DFT results

lanthanum aluminum oxide (#11)
functional: DFT-PBEsol
volume of the conventional unit cell (Z = 2): 138.7 Å³
volume per atom: 13.87 Å³

Rb₄CsI₂Cl₃ (#71)
functional: DFT-r2SCAN
unit-cell volume (20 atoms): 867.2 Å³

TaMoRu3Ag3 (P-6m2)
functional: OFR2
volume of the unit cell (8 atoms): 120.7 Å³
volume per atom: 15.09 Å³

AlRu₃₄O₂ (#164)
functional: DFT-r2SCAN
volume of the unit cell: 485.1 Å³
number of formula units Z: 1

wurtzite zinc polonide
functional: SG4
volume of the conventional unit cell: 123.5 Å³
number of atoms in the cell: 4

Ti₂ZrBa₃O₉ (#164)
functional: PW91
unit cell volume: 206.3 Å³
number of formula units Z: 1
volume per atom: 13.75 Å³

Ge2PtS2Te2 (C2/m)
functional: r²SCAN+D3(BJ)
volume of the unit cell: 330.0 Å³
number of formula units Z: 2
volume per atom: 23.57 Å³

POBr3 (Pmn21)
functional: rev-vdW-DF2
cell volume: 320.1 Å³
number of formula units Z: 2

MgCu₂SiTe₄ (#5)
functional: r²SCAN+rVV10
unit-cell volume (144 atoms): 3946 Å³

HfPtZn (Cmcm)
functional: HSE03
cell volume: 206.7 Å³
number of atoms in the cell: 12

NbW (#11)
functional: DFT-r2SCAN
volume of the unit cell (Z = 2): 67.09 Å³
volume per atom: 16.77 Å³

rocksalt lutetium(III) nitride
functional: optB86b-vdW
unit cell volume: 106.0 Å³
number of formula units Z: 4

CdGaSbS (R3m)
functional: DFT (LDA)
conventional cell volume (hexagonal axes, 12 atoms): 308.5 Å³
volume per atom: 25.71 Å³

rubidium tantalate (#38)
functional: DFT-PBE
cell volume V: 137.2 Å³
number of atoms in the cell: 10

HfNa₂Cs₂Te₄ (#21)
functional: DFT-r2SCAN
unit cell volume: 800.8 Å³
number of atoms in the cell: 18

Mg5S2SeTe2 (R3m)
functional: DFT-PBEsol
cell volume V (hexagonal axes): 818.0 Å³
number of formula units Z: 3
volume per atom: 27.27 Å³